[r2SCAN meta-GGA] Sr₃Ga₂GeSi (No. 44): nearest neighbours (Ga–Ga) = 2.44 Å, nearest neighbours (Ga–Si) = 2.50 Å, nearest neighbours (Ga–Ge) = 2.54 Å, nearest neighbours (Sr–Ga) = 3.27 Å, nearest neighbours (Sr–Ge) = 3.29 Å
[r2SCAN+rVV10] C₈H₆Cl₄CuN₄ (No. 14): nearest neighbours (C–H) = 1.08 Å, nearest neighbours (C–N) = 1.32 Å, nearest neighbours (C–Cl) = 1.73 Å, nearest neighbours (Cu–N) = 2.02 Å, nearest neighbours (Cu–Cl) = 2.27 Å
[r2SCAN meta-GGA] Fr₂Tl₃F₅ (No. 12): nearest neighbours (Tl–F) = 2.63 Å, nearest neighbours (Fr–F) = 3.13 Å
[r2SCAN meta-GGA] MgSc₂HfS₆ (No. 146): nearest neighbours (Hf–S) = 2.51 Å, nearest neighbours (Mg–S) = 2.54 Å, nearest neighbours (Sc–S) = 2.55 Å
[r2SCAN meta-GGA] Ca₅Al₂As₆ (No. 55): nearest neighbours (Al–As) = 2.45 Å, nearest neighbours (As–As) = 2.50 Å, nearest neighbours (Ca–As) = 2.97 Å
[r2SCAN+rVV10] C₁₈H₂₂N₄O₄ (No. 2): nearest neighbours (H–O) = 1.03 Å, nearest neighbours (C–H) = 1.08 Å, nearest neighbours (C–O) = 1.22 Å, nearest neighbours (N–N) = 1.25 Å, nearest neighbours (C–N) = 1.34 Å, nearest neighbours (C–C) = 1.38 Å
[r2SCAN meta-GGA] PtCuAg (No. 156): nearest neighbours (Pt–Cu) = 2.63 Å, nearest neighbours (Cu–Ag) = 2.69 Å
[r2SCAN+rVV10] Y8Ge3Se3S (R-3m): nearest neighbours (Y–Ge) = 2.83 Å, nearest neighbours (Y–S) = 2.85 Å, nearest neighbours (Y–Se) = 2.92 Å